Simulation summary

* Sc4Ni5Al (P4/mmm): r2SCAN meta-GGA unscreened plasma energy of free electrons 5.18 eV, least unscreened plasma energy over polarisations 3.64 eV, lowest plasmon 14.17 eV, plasmonic quality −ε1/ε2 at 633 nm 0.08, sunlight absorbed by an opaque piece 41 %, daylight through a 10 nm film 42 %
* MgPt5Zn2 (I4/mmm): r2SCAN meta-GGA unscreened plasma energy of free electrons 3.66 eV, least unscreened plasma energy over polarisations 3.32 eV, plasmonic quality −ε1/ε2 at 633 nm 0.15, sunlight absorbed by an opaque piece 36 %, daylight through a 10 nm film 16 %, width of hyperbolic range 0.00 eV
* La3HfP4 (Cmmm): r2SCAN meta-GGA unscreened plasma energy of free electrons 3.59 eV, lowest plasmon 0.98 eV, width of clear window above plasmon 0.16 eV, sunlight absorbed by an opaque piece 63 %, daylight through a 10 nm film 41 %, width of hyperbolic range 0.00 eV
* Zr2Pd3Cu2 (C2/m): r2SCAN meta-GGA unscreened plasma energy of free electrons 3.25 eV, least unscreened plasma energy over polarisations 2.65 eV, lowest plasmon 12.05 eV, sunlight absorbed by an opaque piece 47 %, daylight through a 10 nm film 25 %, width of hyperbolic range 0.00 eV
* La2Pt3Al4Ge (P-4m2): r2SCAN meta-GGA unscreened plasma energy of free electrons 3.99 eV, least unscreened plasma energy over polarisations 2.03 eV, lowest plasmon 14.79 eV, plasmonic quality −ε1/ε2 at 633 nm 0.17, sunlight absorbed by an opaque piece 39 %, daylight through a 10 nm film 30 %
* Mn6FePt (P4/mmm): r2SCAN meta-GGA unscreened plasma energy of free electrons 3.67 eV, least unscreened plasma energy over polarisations 3.46 eV, lowest plasmon 11.74 eV, sunlight absorbed by an opaque piece 45 %, daylight through a 10 nm film 21 %, width of hyperbolic range 0.00 eV
* NaAc4Co3O12 (Im-3): r2SCAN+U unscreened plasma energy of free electrons 1.91 eV, sunlight absorbed by an opaque piece 78 %, daylight through a 10 nm film 74 %, mean interband ε2 from 800 to 2500 nm 6.3
* SmPt4In (F-43m): r2SCAN meta-GGA unscreened plasma energy of free electrons 3.57 eV, lowest plasmon 12.88 eV, sunlight absorbed by an opaque piece 42 %, daylight through a 10 nm film 15 %, mean interband ε2 from 800 to 2500 nm 39
* Sr2Cu3Ga5 (Ibam): r2SCAN meta-GGA unscreened plasma energy of free electrons 4.63 eV, least unscreened plasma energy over polarisations 4.29 eV, lowest plasmon 12.77 eV, plasmonic quality −ε1/ε2 at 633 nm 0.77, sunlight absorbed by an opaque piece 31 %, daylight through a 10 nm film 30 %
* HfFeCo (Imma): r2SCAN meta-GGA unscreened plasma energy of free electrons 3.70 eV, least unscreened plasma energy over polarisations 3.50 eV, lowest plasmon 18.08 eV, plasmonic quality −ε1/ε2 at 633 nm 0.01, sunlight absorbed by an opaque piece 40 %, daylight through a 10 nm film 16 %
* MgZr2Zn6 (P6/mmm): r2SCAN meta-GGA unscreened plasma energy of free electrons 3.78 eV, least unscreened plasma energy over polarisations 3.29 eV, lowest plasmon 14.84 eV, plasmonic quality −ε1/ε2 at 633 nm 0.09, sunlight absorbed by an opaque piece 41 %, daylight through a 10 nm film 25 %
* Ca2Pt4GaSn3 (P-4m2): r2SCAN meta-GGA unscreened plasma energy of free electrons 4.67 eV, least unscreened plasma energy over polarisations 2.56 eV, lowest plasmon 12.85 eV, plasmonic quality −ε1/ε2 at 633 nm 0.80, sunlight absorbed by an opaque piece 34 %, daylight through a 10 nm film 39 %
* Sr3AlGe3 (C2/m): r2SCAN meta-GGA unscreened plasma energy of free electrons 1.52 eV, least unscreened plasma energy over polarisations 1.16 eV, lowest plasmon 12.42 eV, sunlight absorbed by an opaque piece 56 %, daylight through a 10 nm film 28 %, width of hyperbolic range 0.00 eV
* Ba2NiRhIn6 (R-3m): r2SCAN meta-GGA unscreened plasma energy of free electrons 2.36 eV, least unscreened plasma energy over polarisations 2.27 eV, lowest plasmon 10.95 eV, plasmonic quality −ε1/ε2 at 633 nm 0.23, sunlight absorbed by an opaque piece 41 %, daylight through a 10 nm film 22 %
* TlAg2TeBr8 (P2/m): r2SCAN+rVV10 unscreened plasma energy of free electrons 1.81 eV, least unscreened plasma energy over polarisations 0.16 eV, lowest plasmon 14.76 eV, interband onset 0.58 eV, sunlight absorbed by an opaque piece 71 %, daylight through a 10 nm film 54 %
* Ti2Te (I4/mmm): r2SCAN meta-GGA unscreened plasma energy of free electrons 4.31 eV, least unscreened plasma energy over polarisations 4.05 eV, lowest plasmon 18.83 eV, sunlight absorbed by an opaque piece 46 %, daylight through a 10 nm film 21 %, width of hyperbolic range 0.00 eV
* CaLa2In3 (P-3m1): r2SCAN meta-GGA unscreened plasma energy of free electrons 3.21 eV, least unscreened plasma energy over polarisations 3.16 eV, lowest plasmon 10.20 eV, plasmonic quality −ε1/ε2 at 633 nm 0.18, sunlight absorbed by an opaque piece 39 %, daylight through a 10 nm film 21 %
* La2PtGa3 (Fmmm): r2SCAN meta-GGA unscreened plasma energy of free electrons 3.09 eV, least unscreened plasma energy over polarisations 2.98 eV, lowest plasmon 12.88 eV, plasmonic quality −ε1/ε2 at 633 nm 0.06, sunlight absorbed by an opaque piece 46 %, daylight through a 10 nm film 38 %
* Ba2Ag4Zn3Ga (P-4m2): r2SCAN meta-GGA unscreened plasma energy of free electrons 3.94 eV, least unscreened plasma energy over polarisations 3.27 eV, lowest plasmon 8.36 eV, plasmonic quality −ε1/ε2 at 633 nm 0.76, sunlight absorbed by an opaque piece 28 %, daylight through a 10 nm film 29 %
* Zr4N3 (C2/m): r2SCAN meta-GGA unscreened plasma energy of free electrons 3.68 eV, least unscreened plasma energy over polarisations 3.27 eV, lowest plasmon 14.59 eV, plasmonic quality −ε1/ε2 at 633 nm 0.01, sunlight absorbed by an opaque piece 49 %, daylight through a 10 nm film 31 %
* Sc4PtSnO (Cmcm): r2SCAN meta-GGA unscreened plasma energy of free electrons 1.59 eV, least unscreened plasma energy over polarisations 1.05 eV, lowest plasmon 9.27 eV, sunlight absorbed by an opaque piece 51 %, daylight through a 10 nm film 28 %, width of hyperbolic range 0.00 eV
* Zr3SnN (Cmcm): r2SCAN meta-GGA unscreened plasma energy of free electrons 3.42 eV, least unscreened plasma energy over polarisations 2.28 eV, lowest plasmon 16.50 eV, sunlight absorbed by an opaque piece 47 %, daylight through a 10 nm film 30 %, width of hyperbolic range 0.00 eV
* Y3Ga3AlGe2 (P-62m): r2SCAN meta-GGA unscreened plasma energy of free electrons 2.43 eV, lowest plasmon 14.82 eV, plasmonic quality −ε1/ε2 at 633 nm 0.07, sunlight absorbed by an opaque piece 39 %, daylight through a 10 nm film 18 %, width of hyperbolic range 0.00 eV
* SrPtP2 (P2/m): r2SCAN meta-GGA unscreened plasma energy of free electrons 1.95 eV, least unscreened plasma energy over polarisations 1.22 eV, lowest plasmon 15.77 eV, interband onset 0.70 eV, sunlight absorbed by an opaque piece 62 %, daylight through a 10 nm film 33 %